r²SCAN predicts that triclinic Br1 Cl3 Cu1 Ga1 (P1, no. 1) has a volume of the unit cell (6 atoms) of 158.0 Å³.

r2SCAN+U predicts that monoclinic CuPdF4 (copper palladium fluoride) (P21/c, no. 14) has a cell volume (Z = 2) of 156.0 Å³.

r²SCAN gives trigonal Ba1 O9 Pb1 Sr2 Zr2 (P3m1, no. 156) a cell volume V of 221.4 Å³ and a number of atoms in the cell of 15.

r²SCAN gives rhombohedral CaCd3ZnTe5 (calcium cadmium zinc telluride) (R3m, no. 160) a cell volume (hexagonal axes, Z = 3) of 1064 Å³.

r2SCAN+rVV10 gives orthorhombic Li2Sr2Zn intermetallic (Immm, no. 71) a volume of the unit cell (10 atoms) of 302.1 Å³ and a volume per atom of 30.21 Å³.

PBEsol+U+D3(BJ)-ATM predicts that tetragonal As1 O5 V1 (P4/nmm, no. 129) has a unit cell volume (Z = 2) of 172.2 Å³.

r²SCAN predicts that orthorhombic MnCoB3 (manganese cobalt boride) (Cmcm, no. 63) has a unit cell volume (20 atoms) of 154.2 Å³.

TM gives monoclinic Cs2PtTe2 (cesium platinum telluride) (C2/m, no. 12) a volume of the conventional unit cell (Z = 2) of 372.7 Å³.

r²SCAN predicts that cubic Ag3BiO4 (silver bismuth oxide) (P-43n, no. 218) has a volume of the conventional unit cell (16 atoms) of 230.9 Å³.

r2SCANh predicts that tetragonal LaBiOS2 has a unit cell volume (10 atoms) of 230.0 Å³ and a volume per atom of 23.00 Å³.

r²SCAN gives rhombohedral F1 Lu1 O3 Zr1 (R3m, no. 160) a cell volume V (hexagonal axes) of 209.2 Å³ and a number of formula units Z of 3.

r²SCAN gives ZrTaTc2 (Fm-3m) a unit-cell volume (16 atoms) of 266.7 Å³ and a volume per atom of 16.67 Å³.

MACE-MPA-0 (machine-learned potential) gives thortveitite-type In2Ge2O7 (C2/m) a unit cell volume of 296.5 Å³ and a number of formula units Z of 2.

r2SCANh gives monoclinic Mo1 O8 Sb2 (P21, no. 4) a unit cell volume of 258.9 Å³ and a number of formula units Z of 2.

PET-OMat-S (machine-learned potential) predicts that tetragonal Ge3 Si3 Ta1 W2 (I4mm, no. 107) has a unit cell volume of 267.5 Å³, a number of formula units Z of 2 and a volume per atom of 14.86 Å³.

r2SCAN+U predicts that orthorhombic Pb2NiPuO8 (lead nickel plutonium oxide) (Cmmm, no. 65) has a conventional cell volume (Z = 2) of 323.5 Å³.

GFN1-xTB (tight binding) gives monoclinic In2AlGaN4 (indium aluminum gallium nitride) (Cm, no. 8) a unit cell volume (16 atoms) of 236.7 Å³.

r²SCAN gives tetragonal Br1 Cl4 Cs2 I1 Sn1 (I4mm, no. 107) a volume of the conventional unit cell (18 atoms) of 637.8 Å³.

HISS predicts that tetragonal InAs (indium arsenide) (I4/m, no. 87) has a conventional cell volume (16 atoms) of 371.1 Å³ and a volume per atom of 23.19 Å³.

r²SCAN gives orthorhombic Sr6PtAg5 intermetallic (Cmmm, no. 65) a unit cell volume of 685.0 Å³ and a number of formula units Z of 2.

r²SCAN gives monoclinic PdAu5 intermetallic (C2/m, no. 12) a volume of the conventional unit cell (12 atoms) of 205.4 Å³ and a volume per atom of 17.11 Å³.

GGA-PBEsol predicts that Hf2CuGa (Fm-3m) has a unit cell volume (Z = 4) of 271.6 Å³ and a volume per atom of 16.97 Å³.

PET-OMAD-S (machine-learned potential) gives trigonal Al1 Ga5 P2 Sb4 (P3m1, no. 156) a cell volume V (12 atoms) of 307.9 Å³ and a volume per atom of 25.66 Å³.

r²SCAN gives hexagonal Zr2Al3Si (zirconium aluminum silicide) (P63/mmc, no. 194) a volume of the conventional unit cell of 203.2 Å³ and a number of atoms in the cell of 12.

TM predicts that monoclinic As2 O8 Sr1 Zr1 (C2/m, no. 12) has a cell volume of 352.3 Å³ and a number of atoms in the cell of 24.

PET-OMat-S (machine-learned potential) predicts that Cu6Al (R-3) has a unit cell volume (hexagonal axes, 21 atoms) of 257.2 Å³ and a volume per atom of 12.25 Å³.

WC gives cubic perovskite SnTiO3 a unit cell volume of 59.50 Å³ and a number of atoms in the cell of 5.

PET-OMAD-S (machine-learned potential) predicts that Sc2AsSe (Pmmn) has a unit cell volume of 157.9 Å³ and a number of formula units Z of 2.

GGA-PBEsol predicts that monoclinic Pb3 S1 Te4 Zn2 (Cm, no. 8) has a unit cell volume of 674.2 Å³ and a number of formula units Z of 2.

r2SCAN+rVV10 gives orthorhombic K2SnO3 (potassium tin oxide) (Pnma, no. 62) a unit cell volume (24 atoms) of 411.1 Å³ and a volume per atom of 17.13 Å³.

PET-OMat-S (machine-learned potential) predicts that HfNbC2 (R-3m) has a volume of the unit cell (hexagonal axes) of 143.1 Å³ and a number of atoms in the cell of 12.

PET-OMAD-S (machine-learned potential) gives tetragonal Ag1 La1 Mo1 O8 W1 (I-4, no. 82) a conventional cell volume of 334.5 Å³, a number of atoms in the cell of 24 and a volume per atom of 13.94 Å³.